hybrid DFT (HSE06) predicts that MgZnSi [P-62m, hexagonal] has a unit cell volume (Z = 3) of 152.5 Å³ and a volume per atom of 16.94 Å³.
PET-OMat-S (machine-learned potential) predicts that InGa3N3As [Cm, monoclinic] has a unit cell volume of 247.5 Å³ and a number of formula units Z of 2.
r2SCAN+D3(BJ) predicts that wurtzite cadmium(II) selenide [P63mc, hexagonal] has a unit cell volume (4 atoms) of 113.4 Å³.
PBE+U predicts that K3Ni2F7 [I4/mmm, tetragonal] has a unit cell volume (24 atoms) of 352.3 Å³.